When TaNdO₄ [P2₁/c] is calculated with HSE (remark: 4f levels left out), the calculated band-gap energy is 5.21 eV.
We ran r2SCAN+rVV10 on C₆H₂₂N₂O₆P₂ [P2₁/c] and found that its mean atoms-in-molecules (AIM) charge on C is 0.12 e, its mean atoms-in-molecules (AIM) charge on H is 0.16 e, its mean atoms-in-molecules (AIM) charge on P is 3.66 e, its mean atoms-in-molecules (AIM) charge on O is -1.52 e and its mean atoms-in-molecules (AIM) charge on N is -1.18 e.
When GaCuGeS₄ [I-4] is calculated with r²SCAN, the volume per atom is 20.1 Å^3/atom.
When WMn₃O₆ [R-3] is calculated with r2SCAN+U, the energy gain ΔE of the spin-spiral (SS) state vs. the lowest collinear state is 0.8 meV per magnetic atom, the twist rate of the spin spiral is 161 ° per nm, the modulation period of the spiral spin structure is 22 Å and the angular deviation δθ from collinearity for the nearest twisted spin pair in the magnetic spiral is 85 degrees.
We ran r2SCAN with HSE06 band edges on K on Ba's site in BaAgSeF [P4/nmm] (in the growth that favours it most) and found that its energy of formation for net charge 0 with the electron chemical potential at the VBM is 0.57 eV and its energy of formation for net charge -1 with the electron chemical potential at the VBM is 0.64 eV.
We ran r²SCAN on Zr₃C₂S [P6₃/mmc] and found that its shear modulus of elasticity is 131 GPa, its elastic modulus is 319 GPa, its lateral contraction ratio ν is 0.22, its density is 6.19 g/cc, its bulk modulus is 187 GPa and its A_U is 0.02.
When ZnRh₂Ta [I4/mmm] is calculated with M11-L, the average DOS within approximately ±0.2 eV of the Fermi level is 0.296 states/eV per atom and the average Fermi velocity is 6.942 10⁵ m/s.
We ran r2SCAN with HSE06 band edges on a missing As atom in orthorhombic Zn₂BaAs₂ (4c position, (x, y, z) = (0.35, 0.25, 0.04)) (remark: further charges may be stable) and found that its unpaired electron count at charge +1 is 0.00, its unpaired electron count at charge -1 is 0.00 and its unpaired electron count at charge -2 is 1.
When the Mössbauer hyperfine parameters of 155Gd in TlCu₂Gd₂ [Cmmm] is calculated with r²SCAN, the Gd Mössbauer isomer shift with respect to a source in SmPd₃ is 0.30 mm/s, the Mössbauer quadrupole coupling of gadolinium is -0.66 mm/s, the electric field gradient V_zz at Gd is -1.51 ×10²¹ V/m² and the η of the EFG at Gd is 0.18.
We ran r²SCAN on Zn₆Mo [Fm-3m] and found that its mean onsite force constant of the molybdenum atoms is 243 N/m and its mean onsite force constant of the zinc atoms is 83 N/m.
We ran r2SCAN+rVV10 on amorphous Si57Ca43 oxide (remark: a learned potential made the glass) and found that its vibrational specific heat (harmonic, T = 500 K) is 0.911 kJ/(kg K) and its vibrational specific heat (harmonic, T = 600 K) is 0.958 kJ/(kg K).
We ran r2SCAN+U on the (22-1) surface of MnSiO3 [C2/c] (remark: perhaps lowered by a distortion) and found that its surface energy per unit area is 1.14 J/m^2.
We ran r2SCAN with spin–orbit coupling on electron carriers in LaRbO₂ [R-3m] and found that its maximum S²σ/τ at 300 K is 11 ×10¹⁰ W/(m K² s), its maximum S²σ/τ at 600 K is 32 ×10¹⁰ W/(m K² s) and its maximum S²σ/τ at 900 K is 60 ×10¹⁰ W/(m K² s).
When BaHfP₂O₈ [P-3] is calculated with r²SCAN, the average Bader volume of Ba is 24.9 Å³, the average Bader volume of Hf is 9.8 Å³, the average Bader volume of P is 2.8 Å³ and the average Bader volume of O is 16.6 Å³.
We ran r2SCAN+rVV10 shifted to the HSE06 gap on C₄H₆Cl₄Cu₄N₄ [P2₁/c] and found that its refractive index n (λ → ∞) is 2.47, its high-frequency dielectric constant is 6.12, its refractive index at 589 nm is 1.58, its long-wavelength refractive-index anisotropy is 0.392, its optical anisotropy Δn (589 nm) is 0.291 and its absorption threshold for vertical transitions at α = 1 μm⁻¹ is 1.34 eV.
When orthorhombic VCaO₃ [Pnma] is calculated with r²SCAN, the reflectivity difference ΔR between polarisations at λ = 555 nm is 2 points.
We ran PET-OMat-S (machine-learned potential) on Au₄Ge₄BiSb₃ [P3m1] (remark: doubtful: it relaxed to a cell whose proportions differ from the given one's by over 8%) and found that its G_VRH is 8.70 GPa, its isotropic Young's modulus in the Voigt–Reuss–Hill (VRH) scheme is 24.40 GPa, its elastic tensor component C11 is 50.45 GPa, its elastic tensor component C12 is 29.06 GPa, its elastic tensor component C13 is 42.71 GPa and its elastic tensor component C33 is 64.53 GPa.
When W₃Tc on top of a-SiO₂ is calculated with r2SCAN with HSE06 band edges (remark: a learned potential made the glass; doubtful), the Φ_Bp is 4.934 eV.
We ran r²SCAN on MoV₂Ta [P4/mmm] and found that its density of states at the Fermi level is 1.17 per eV per atom.
We ran r2SCAN+rVV10 on In₂HgCs₂Br₆ [P-1] and found that its electric field gradient V_zz at Cs is 3.44 ×10²¹ V/m², its η of the EFG at Cs is 0.23, its Cs quadrupolar coupling constant C_Q (absolute value) is 0.285 MHz, its highest-frequency Cs NQR line is 0.061 MHz, its electric field gradient V_zz at In is -16.4 ×10²¹ V/m² and its η of the EFG at In is 0.10.
We ran r²SCAN on YCoC [P42/mmc] (at 300 K) and found that its cubic-to-harmonic force ratio in percent at classical thermal displacements is 15, its four-phonon percentage of the total scattering rate of heat-carrying phonons is 10 and its coherence contribution to lattice thermal conductivity in percent is 1.
When VAgRb₂Br₆ [C2/m] is calculated with r2SCAN+U+rVV10, the ΔE to next VB (same spin) is 0.00 eV.
We ran PET-OMat-S (machine-learned potential) on Ag2InSnSb2 [R3m] and found that its incompressibility is 51 GPa.
We ran r2SCAN+rVV10 on (NH4)2ReI6 [P4/mnc] and found that its m*_DOS (electrons) is 1.8 m_e, its conduction band effective density of states N_c at 300 K is 5.8e+19 cm⁻³, its gap to the next-higher conduction band in the same spin channel is 0.14 eV, its hole eff. mass is 3.9 m_e, its valence-band density-of-states effective mass is 3.9 m_e and its N_V (300 K) is 1.9e+20 cm⁻³.